Simulation summary

GdILi2O6 [R-3] | r²SCAN | EFG tensor eigenvalue Vzz for O 14.2 ×10²¹ V/m² | ηQ(O) 0.07 | magnitude of CQ(O) 8.79 MHz | highest zero-field quadrupole resonance frequency of the O nuclei 2.63 MHz
BaSeTe [Cc] | r2SCAN+rVV10 | calculated min. direct gap 0.82 eV | calculated SOC-corrected band gap 0.69 eV
beta-LaNiSb3 | r²SCAN | abs. cross section per particle volume (small sphere in water, 400–700 nm) 16 μm²/μm³ | abs. cross section per particle volume (small sphere in water, 700–1350 nm) 4.9 μm²/μm³
Li2Co(CO3)2·4H2O [C2/c] | r2SCAN+U+rVV10 | average QTAIM charge of Li 0.91 e | average QTAIM charge of Co 1.43 e | average QTAIM charge of H 0.63 e | average QTAIM charge of C 2.36 e | average QTAIM charge of O -1.30 e
Ti2V2Mo [C2/m] | r²SCAN | elastic stiffness C44 20.7 GPa | elastic stiffness C55 49.2 GPa | elastic stiffness C66 45.4 GPa | elastic stiffness C35 15.8 GPa
B2CCo2Pr(001) slab [I4/mmm], B termination above 2 Co and, on the other side, PrC termination above B | r²SCAN | mean specific surface energy 1.86 J m⁻² | mean direction-averaged surface stress (tensile positive) 1.3 N/m
CuIr5Ti4 [P4/mmm] | r²SCAN | interband ε2 averaged over 800–2500 nm 29
CuLaPdZn [R3m], (11-20)-plane biaxial strain: -2.4% | r²SCAN | relative change in the (11-20) interplanar spacing 2.257 %
Ge3La6Se2Te [C2/m] | r2SCAN+rVV10 | λ_dip (reflectance) 590 nm | dip reflectivity R_dip 30 %
scheelite-type O4SrW | r²SCAN | depth of the electron polaron state below the conduction band minimum 2.00 eV | EST (electron) 0.87 eV | depth of the self-trapped electron level on Sr 0.00 eV
CeCuIn2 [Cmcm] | PBEsol | magnetization M 0.22 μB/atom
NbNi14Si [P4/mmm] | r²SCAN | average QTAIM charge of Nb 1.23 e | average QTAIM charge of Ni -0.12 e | average QTAIM charge of Si 0.39 e